First-principles data

Task: estimate the r2SCAN result for BiScO3 (space group R3c).
Answer: unit-cell volume (hexagonal axes, 30 atoms) 414.4 Å³

Task: estimate the Hartree-Fock+SOC result for tetragonal SnHg2SiAs4 (space group I-4).
Answer: unit-cell volume 432.1 Å³, number of atoms in the cell 16 and volume per atom 27.01 Å³

Q: What does optPBE-vdW give for trigonal In2CdPd9 (space group P-3m1)?
A: The unit-cell volume is 199.6 Å³, the number of atoms in the cell is 12 and the volume per atom is 16.63 Å³.

Q: What does r²SCAN+U give for trigonal Rh2Ga3FeCu4O11 (space group P3m1)?
A: The unit-cell volume (21 atoms) is 236.7 Å³ and the volume per atom is 11.27 Å³.

Q: What does r2SCAN give for TcRuB4 (space group Pmmn)?
A: The unit-cell volume is 106.7 Å³ and the number of formula units Z is 2.

Q: What does LDA give for tetragonal BiGa2Se4 (space group P4/nnc)?
A: The unit-cell volume (28 atoms) is 722.6 Å³.

Task: estimate the MACE-MPA-0 (machine-learned potential) result for Mg4In3Al (space group P4/mmm).
Answer: unit-cell volume 180.1 Å³ and number of atoms in the cell 8

Task: estimate the r2SCAN result for KLaAu2Sb2 (space group P63/mmc).
Answer: unit-cell volume (12 atoms) 354.5 Å³

Q: What does PBEsol give for monoclinic Ga3CoY2 (space group Cm)?
A: The unit-cell volume is 221.6 Å³ and the number of formula units Z is 2.

Q: What does PBE give for Ta3Te (space group Pm-3n)?
A: The unit-cell volume (Z = 2) is 149.1 Å³.

Q: What does r²SCAN+rVV10 give for Cs2Te3 (space group Cmc21)?
A: The unit-cell volume is 892.0 Å³, the number of formula units Z is 4 and the volume per atom is 44.60 Å³.

Task: estimate the PET-OMAD-S (machine-learned potential) result for orthorhombic ZnCd4S5 (space group Imm2).
Answer: unit-cell volume (20 atoms) 470.5 Å³

Task: estimate the PBEsol result for tetragonal WTiTe8 (space group P422).
Answer: unit-cell volume (10 atoms) 280.1 Å³

Task: estimate the TM result for NiAs-type CuSn.
Answer: unit-cell volume (4 atoms) 72.22 Å³

Task: estimate the LDA result for FeSi2 (space group Cmce).
Answer: unit-cell volume 571.7 Å³ and number of atoms in the cell 48

Task: estimate the r²SCAN+D4 result for cubic LaH2.
Answer: unit-cell volume 179.0 Å³, number of atoms in the cell 12 and volume per atom 14.91 Å³